At the PET-MAD-S 1.6 (machine-learned potential) level, Cs2PdF3Cl (space group Amm2) shows a unit-cell volume (Z = 2) of 362.9 Å³ and a volume per atom of 25.92 Å³.
According to r2SCAN, Hf2GeO2 (space group P-1) has a unit-cell volume of 1211 Å³ and a number of formula units Z of 16.
At the PBEsol level, HfTaNbC2 (space group Imm2) shows a unit-cell volume of 135.3 Å³ and a number of atoms in the cell of 10.
According to r2SCAN, W3TcSi8 (space group P4/mmm) has a unit-cell volume (12 atoms) of 159.5 Å³.
At the optB86b-vdW level, LiSbTeO6 (space group P312) shows a unit-cell volume (Z = 1) of 116.5 Å³ and a volume per atom of 12.94 Å³.
At the r²SCAN+rVV10 level, Zr2S3 (space group P63/mmc) shows a unit-cell volume (Z = 2) of 211.1 Å³.
According to rev-vdW-DF2, O1-nickel dioxide has a unit-cell volume (Z = 1) of 29.49 Å³ and a volume per atom of 9.830 Å³.
At the PET-OMat-S (machine-learned potential) level, TaTiCo6 (space group P-6m2) shows a unit-cell volume (Z = 1) of 94.06 Å³ and a volume per atom of 11.76 Å³.
At the PET-OMat-S (machine-learned potential) level, Ta2NbC3 (space group Immm) shows a unit-cell volume of 135.6 Å³ and a number of atoms in the cell of 12.
At the PBE level, CsScW2O8 (space group P-3m1) shows a unit-cell volume of 254.5 Å³ and a number of atoms in the cell of 12.
At the PBEsol level, Lu8CNO6 (space group Fm-3m) shows a unit-cell volume of 818.4 Å³ and a number of formula units Z of 4.
According to r2SCAN, CaAl2SiO6 (space group C2) has a unit-cell volume (40 atoms) of 420.8 Å³.